DFT results

## Hf2N3Y in #12
r²SCAN results
volume: 12 A^3/atom

## F4Fr2Mg in #139
r²SCAN results
francium electric field gradient (Vzz): 11.2 ×10²¹ V/m²
Fr-site field-gradient asymmetry parameter: 0.00
magnesium electric field gradient (Vzz): -2.14 ×10²¹ V/m²
Mg-site field-gradient asymmetry parameter: 0.00
Mg NQCC (absolute value): 10.3 MHz
highest nuclear quadrupole resonance frequency of magnesium: 3.09 MHz

## cubic BiRb3 in #225
r2SCAN+rVV10 results
m*_DOS (electrons): 0.11 m0
conduction band effective density of states Nc at 300 K: 9.7e+17 cm⁻³
energy separation to the next conduction band: 1.82 eV
mh*: 1.4 m0
DOS effective mass m*_DOS (holes): 6.3 m0
hole effective density of states (Nv) at 300 K: 3.9e+20 cm⁻³

## 6H-Ba3O9Sb2Zn, holes
HSE06 with spin–orbit coupling results
thermopower S with 1e+18 carriers/cm³ at 600 K: 791 μV K⁻¹
thermopower S with 1e+19 carriers/cm³ at 600 K: 593 μV K⁻¹
thermopower S with 1e+20 carriers/cm³ at 600 K: 395 μV K⁻¹
thermopower S with 1e+21 carriers/cm³ at 600 K: 197 μV K⁻¹